With PET-OMAD-S (machine-learned potential), we obtain for AgTaS3 in #63 a unit cell volume (20 atoms) of 357.9 Å³.

Calculations on galena (PbS) in #225 with rVV10+SOC yield a unit cell volume (Z = 4) of 218.2 Å³.

With r2SCAN+rVV10, we obtain for CuAlGeTe4 in I-4 a unit cell volume (14 atoms) of 407.1 Å³.

With rev-vdW-DF2, we obtain for W2Mo2S7Se in Pm a unit cell volume (12 atoms) of 221.8 Å³.

Calculations on Hf4Zr2SiGeO16 in #115 with DFT-PBEsol yield a unit cell volume of 292.6 Å³ and a number of atoms in the cell of 24.

With PET-OMat-S (machine-learned potential), we obtain for TiCr3C2N2 in #12 a unit cell volume of 140.7 Å³, a number of formula units Z of 2 and a volume per atom of 8.791 Å³.

With DFT-HSE06, we obtain for HfCrSi2C4 in #156 a unit cell volume (Z = 1) of 95.47 Å³ and a volume per atom of 11.93 Å³.

Calculations on InAl2P2As in #44 with DFT-PBEsol yield a unit cell volume of 272.7 Å³ and a number of atoms in the cell of 12.

With DFT-PBEsol, we obtain for bct Si in I4/mmm a unit cell volume (8 atoms) of 169.3 Å³.

With DFT-HSE06, we obtain for Li4MgSeS2 in #119 a unit cell volume of 288.0 Å³, a number of atoms in the cell of 16 and a volume per atom of 18.00 Å³.

With SevenNet-0 (machine-learned potential), we obtain for Zn2SeTe in #31 a unit cell volume (8 atoms) of 212.2 Å³.

With DFT-r2SCAN, we obtain for SrB2O4 in #66 a unit cell volume of 300.6 Å³ and a number of formula units Z of 4.

With DFT-PBEsol, we obtain for YCuSn in P4/nmm a unit cell volume (6 atoms) of 127.8 Å³.

With DFT-PBEsol, we obtain for Sn2SSe in Cm a unit cell volume of 787.8 Å³, a number of formula units Z of 8 and a volume per atom of 24.62 Å³.

Calculations on VCr2 in #227 with revTPSS yield a unit cell volume of 290.5 Å³ and a number of atoms in the cell of 24.

With DFT-r2SCAN, we obtain for BaLa2PdO5 in #127 a unit cell volume of 281.7 Å³ and a number of formula units Z of 2.